Calculated properties

Compound; Symmetry; Theory; Result
intermetallic Ru2InSn; P4/mmm, tetragonal; LAK; "volume of the unit cell 68.32 Å³; number of formula units Z 1"
intermetallic NbCoAl; Pnma, orthorhombic; DFT-r2SCAN; "conventional cell volume 171.9 Å³; number of formula units Z 4; volume per atom 14.33 Å³"